Computed values

formula, space group, functional, remark, result
Cu2ZnSiTe4, Pmm2, r²SCAN+rVV10, -, total spin moment 0.00 μB per formula unit
WCu5, R32, PBEsol, another spin order may be lower, magnetic moment per formula unit 0.58 μB
CsUNbO6, P2_1/c, r²SCAN+rVV10, -, net magnetic moment 0.00 μB/formula unit
PtPdCoNi, Imma, PBEsol+SOC, another spin order may be lower, net magnetic moment 3.44 μB per formula unit
YNi5Ge2Si, Cmcm, r2SCAN, -, net moment 0.00 μB/formula unit
Ag2HgGeSe4, Pmn2_1, r²SCAN+D4, -, magnetic moment 0.00 μB per formula unit
BaSr, Cmmm, r2SCAN, -, total magnetic moment per formula unit 0.09 μB
AgTe, P2_1/c, r²SCAN+rVV10, -, total magnetic moment per formula unit 0.00 μB
Ga4GeSb2Te, I-4, HSE06+D3, -, net moment 0.00 μB per formula unit
Nb2MoO6, P2_1/m, r2SCAN, -, net magnetic moment 0.00 μB per formula unit
SrRu2Ge2, I4/mmm, PBE, -, magnetic moment 0.00 μB per formula unit
silver gallium sulfide, P3m1, r2SCAN, -, total magnetic moment 0.00 μB/formula unit
Ag2Sb2MnS6, C2/m, LDA, other calculations of this phase find no net moment, net magnetic moment per formula unit 3.82 μB
Ti3O4(TeO3)2, P-1, HSE06, -, magnetic moment 0.00 μB/formula unit
Ba2IrTaO6, Fm-3m, r2SCAN, -, total spin moment 0.00 μB/formula unit
Au2SnSeS2, Cmc2_1, r²SCAN+rVV10, -, magnetic moment per formula unit 0.00 μB
cesium manganate, P-1, r²SCAN+U, the magnetic order is undecided, net moment 1.00 μB per formula unit
Co6MnO8, R-3m, PBE, doubtful; another spin order may be lower, net magnetic moment 2.79 μB per formula unit
ScIr3B2, P6/mmm, r2SCAN, -, net magnetic moment per formula unit 0.00 μB
C16H24Cl4CuN2, C2, TPSSh, -, magnetic moment per formula unit 1.00 μB
Sc5Sb2As2, Cmce, r2SCAN, -, net moment per formula unit 2.55 μB
Pr3Os4Ge13, Pm-3n, r2SCAN, 4f moments left out, total magnetic moment per formula unit 0.00 μB
BaCo10As6, Pnma, r2SCAN, -, magnetic moment 0.00 μB/formula unit
UAsS, P4/nmm, PBEsol+SOC, doubtful, magnetic moment per formula unit 1.53 μB
antimony(III) oxyfluoride, P2_1/c, r²SCAN+D4, -, total magnetic moment 0.00 μB per formula unit
InSCl, R3m, rev-vdW-DF2, -, magnetic moment per formula unit 0.00 μB
AgAsSe3, C2/m, r²SCAN+rVV10, -, total magnetic moment 0.00 μB per formula unit
Li5Nd2Zn3Sb6, R3m, r2SCAN, 4f moments left out, net magnetic moment per formula unit 0.00 μB
Ta3Ga2, P4/mbm, r2SCAN, -, magnetic moment 0.00 μB per formula unit
MnFePd6, P4/mmm, PBE, -, magnetic moment 8.85 μB per formula unit
FeCoNi, Pmm2, r2SCAN, another spin order may be lower, net moment per formula unit 5.26 μB
TlCr3F10, Fm-3m, PBE+U, another spin order may be lower, net magnetic moment 9.00 μB per formula unit